DFT results

| formula | space group | functional | result |
|---|---|---|---|
| ordered CaAuGa0.5Al1.5 | Cm, no. 8 | r2SCAN meta-GGA | ω_p 4.34 eV; RMS Fermi velocity 7.20 ×10⁵ m/s; ρλ 20.2 ×10⁻¹⁶ Ω m²; minimum plasma energy ħω_p 3.49 eV; max. plasma freq. 5.33 eV; resistivity scaling figure of merit ρλ for the best axis 14.0 ×10⁻¹⁶ Ω m² |
| Ca4Al2Sn5 | P2/m, no. 10 | r2SCAN meta-GGA | ω_p 3.23 eV; RMS Fermi velocity 6.49 ×10⁵ m/s; ρλ 32.1 ×10⁻¹⁶ Ω m²; minimum plasma energy ħω_p 2.86 eV; max. plasma freq. 3.52 eV; resistivity scaling figure of merit ρλ for the best axis 28.3 ×10⁻¹⁶ Ω m² |
| Ag4Au5 | I4/mmm, no. 139 | r2SCAN meta-GGA | ω_p 7.28 eV; RMS Fermi velocity 11.9 ×10⁵ m/s; ρλ 11.6 ×10⁻¹⁶ Ω m²; minimum plasma energy ħω_p 7.27 eV; max. plasma freq. 7.31 eV; resistivity scaling figure of merit ρλ for the best axis 11.4 ×10⁻¹⁶ Ω m² |
| Sr2PtAs3 | Fmmm, no. 69 | r²SCAN+rVV10 | ω_p 3.08 eV; RMS Fermi velocity 5.28 ×10⁵ m/s; ρλ 30.1 ×10⁻¹⁶ Ω m²; minimum plasma energy ħω_p 1.43 eV; max. plasma freq. 4.60 eV; resistivity scaling figure of merit ρλ for the best axis 15.3 ×10⁻¹⁶ Ω m² |
| Ba3Au2In7 | R-3m, no. 166 | r2SCAN meta-GGA | ω_p 4.37 eV; RMS Fermi velocity 6.49 ×10⁵ m/s; ρλ 18.0 ×10⁻¹⁶ Ω m²; minimum plasma energy ħω_p 4.08 eV; max. plasma freq. 4.52 eV; resistivity scaling figure of merit ρλ for the best axis 17.1 ×10⁻¹⁶ Ω m² |
| γ-brass Au5Cd8 | - | r2SCAN meta-GGA | ω_p 5.26 eV; RMS Fermi velocity 11.3 ×10⁵ m/s; ρλ 20.8 ×10⁻¹⁶ Ω m² |
| CaZn | Cmcm, no. 63 | r2SCAN meta-GGA | ω_p 5.09 eV; RMS Fermi velocity 5.85 ×10⁵ m/s; ρλ 12.1 ×10⁻¹⁶ Ω m²; minimum plasma energy ħω_p 3.75 eV; max. plasma freq. 6.22 eV; resistivity scaling figure of merit ρλ for the best axis 8.21 ×10⁻¹⁶ Ω m² |
| Ba3Zn2Bi2Sb2 | C2/m | r²SCAN+rVV10 | ω_p 1.36 eV; RMS Fermi velocity 3.78 ×10⁵ m/s; ρλ 107 ×10⁻¹⁶ Ω m²; minimum plasma energy ħω_p 0.47 eV; max. plasma freq. 1.81 eV; resistivity scaling figure of merit ρλ for the best axis 64.1 ×10⁻¹⁶ Ω m² |
| YCrB4 | Pbam | r2SCAN meta-GGA | ω_p 0.73 eV; RMS Fermi velocity 2.34 ×10⁵ m/s; ρλ 222 ×10⁻¹⁶ Ω m²; minimum plasma energy ħω_p 0.63 eV; max. plasma freq. 0.78 eV; resistivity scaling figure of merit ρλ for the best axis 192 ×10⁻¹⁶ Ω m² |
| Pd2Pt3Ag | P4/mmm, no. 123 | r2SCAN meta-GGA | ω_p 6.02 eV; RMS Fermi velocity 4.37 ×10⁵ m/s; ρλ 7.61 ×10⁻¹⁶ Ω m²; minimum plasma energy ħω_p 4.79 eV; max. plasma freq. 6.55 eV; resistivity scaling figure of merit ρλ for the best axis 6.36 ×10⁻¹⁶ Ω m² |
| Sc2ZnAl | Fm-3m, no. 225 | r2SCAN meta-GGA | ω_p 3.58 eV; RMS Fermi velocity 3.92 ×10⁵ m/s; ρλ 16.3 ×10⁻¹⁶ Ω m² |
| CaMgZn4 | F-43m, no. 216 | r2SCAN meta-GGA | ω_p 6.21 eV; RMS Fermi velocity 9.17 ×10⁵ m/s; ρλ 12.4 ×10⁻¹⁶ Ω m² |
| Y3AgIn | Cmcm | r2SCAN meta-GGA | ω_p 2.13 eV; RMS Fermi velocity 2.81 ×10⁵ m/s; ρλ 34.1 ×10⁻¹⁶ Ω m²; minimum plasma energy ħω_p 0.85 eV; max. plasma freq. 2.56 eV; resistivity scaling figure of merit ρλ for the best axis 23.9 ×10⁻¹⁶ Ω m² |
| Mo2Rh3Zn | P4/mmm, no. 123 | r2SCAN meta-GGA | ω_p 6.35 eV; RMS Fermi velocity 6.27 ×10⁵ m/s; ρλ 7.91 ×10⁻¹⁶ Ω m²; minimum plasma energy ħω_p 5.69 eV; max. plasma freq. 6.66 eV; resistivity scaling figure of merit ρλ for the best axis 7.24 ×10⁻¹⁶ Ω m² |
| ordered LaNi2Sb0.5P1.5 | P-4m2, no. 115 | r2SCAN meta-GGA | ω_p 3.32 eV; RMS Fermi velocity 4.15 ×10⁵ m/s; ρλ 20.0 ×10⁻¹⁶ Ω m²; minimum plasma energy ħω_p 2.63 eV; max. plasma freq. 3.62 eV; resistivity scaling figure of merit ρλ for the best axis 16.2 ×10⁻¹⁶ Ω m² |
| PrCrGe3 | P63/mmc, no. 194 | r2SCAN meta-GGA | ω_p 2.13 eV; RMS Fermi velocity 3.79 ×10⁵ m/s; ρλ 44.7 ×10⁻¹⁶ Ω m²; minimum plasma energy ħω_p 1.39 eV; max. plasma freq. 2.42 eV; resistivity scaling figure of merit ρλ for the best axis 34.8 ×10⁻¹⁶ Ω m² |
| Mg2NiRuGe2 | Ibam | r2SCAN meta-GGA | ω_p 3.22 eV; RMS Fermi velocity 4.12 ×10⁵ m/s; ρλ 20.4 ×10⁻¹⁶ Ω m²; minimum plasma energy ħω_p 2.61 eV; max. plasma freq. 4.03 eV; resistivity scaling figure of merit ρλ for the best axis 13.5 ×10⁻¹⁶ Ω m² |
| Ta2NiRh5 | Pbam, no. 55 | r2SCAN meta-GGA | ω_p 3.92 eV; RMS Fermi velocity 3.55 ×10⁵ m/s; ρλ 12.9 ×10⁻¹⁶ Ω m²; minimum plasma energy ħω_p 3.84 eV; max. plasma freq. 4.02 eV; resistivity scaling figure of merit ρλ for the best axis 12.0 ×10⁻¹⁶ Ω m² |
| ScNi5In7 | Imm2 | r2SCAN meta-GGA | ω_p 2.79 eV; RMS Fermi velocity 3.00 ×10⁵ m/s; ρλ 21.4 ×10⁻¹⁶ Ω m²; minimum plasma energy ħω_p 2.45 eV; max. plasma freq. 3.33 eV; resistivity scaling figure of merit ρλ for the best axis 16.9 ×10⁻¹⁶ Ω m² |
| Ta3W | Cmmm | r2SCAN meta-GGA | ω_p 7.31 eV; RMS Fermi velocity 6.02 ×10⁵ m/s; ρλ 6.03 ×10⁻¹⁶ Ω m²; minimum plasma energy ħω_p 6.79 eV; max. plasma freq. 8.17 eV; resistivity scaling figure of merit ρλ for the best axis 4.79 ×10⁻¹⁶ Ω m² |
| PrPdZn | P-62m | r2SCAN meta-GGA | ω_p 3.62 eV; RMS Fermi velocity 4.05 ×10⁵ m/s; ρλ 16.4 ×10⁻¹⁶ Ω m²; minimum plasma energy ħω_p 3.11 eV; max. plasma freq. 4.46 eV; resistivity scaling figure of merit ρλ for the best axis 11.0 ×10⁻¹⁶ Ω m² |
| Tl3Mn2PuSe6 | C2/m, no. 12 | r²SCAN+rVV10 | ω_p 1.16 eV; RMS Fermi velocity 2.08 ×10⁵ m/s; ρλ 82.8 ×10⁻¹⁶ Ω m²; minimum plasma energy ħω_p 0.99 eV; max. plasma freq. 1.30 eV; resistivity scaling figure of merit ρλ for the best axis 71.0 ×10⁻¹⁶ Ω m² |
| ordered Ba0.5Ca0.5RhN | P-4m2, no. 115 | r2SCAN meta-GGA | ω_p 4.93 eV; RMS Fermi velocity 6.81 ×10⁵ m/s; ρλ 14.1 ×10⁻¹⁶ Ω m²; minimum plasma energy ħω_p 1.77 eV; max. plasma freq. 5.90 eV; resistivity scaling figure of merit ρλ for the best axis 9.95 ×10⁻¹⁶ Ω m² |
| Ta2PtSe2S4 | C2/m, no. 12 | r²SCAN+rVV10 | ω_p 2.29 eV; RMS Fermi velocity 5.77 ×10⁵ m/s; ρλ 54.8 ×10⁻¹⁶ Ω m²; minimum plasma energy ħω_p 0.26 eV; max. plasma freq. 3.79 eV; resistivity scaling figure of merit ρλ for the best axis 20.4 ×10⁻¹⁶ Ω m² |